[SOGGA] BaSr2AlO (P4/mmm) (remark: without LO-TO splitting): highest Γ-point phonon frequency = 220 cm^-1
[PET-OMAD-S (machine-learned potential)] stannite copper cadmium tin sulphide (I-42m, tetragonal), -1.2% axial strain in the [001] direction (remark: without LO-TO splitting): highest Γ-point phonon frequency = 337 cm^-1
[HSE06] CaYCu4 (F-43m, cubic) (remark: without LO-TO splitting): highest Γ-point phonon frequency = 209 cm^-1
[PBEsol] Rh2In3 (P-3m1, trigonal), under 8 GPa (remark: without LO-TO splitting): highest Γ-point phonon frequency = 226 cm^-1
[LDA] NiCu2Pt (P4/mmm) (remark: without LO-TO splitting): highest Γ-point phonon frequency = 261 cm^-1
[PBEsol] RbY2TlSe4 (P-6m2, hexagonal) (remark: without LO-TO splitting): highest Γ-point phonon frequency = 226 cm^-1
[PBEsol] HfAuAgZn (F-43m, cubic), in the HfAuCuZn lattice (remark: without LO-TO splitting): highest Γ-point phonon frequency = 169 cm^-1
[r²SCAN] LaCuZnP2 (P3m1, trigonal) (remark: without LO-TO splitting): highest Γ-point phonon frequency = 331 cm^-1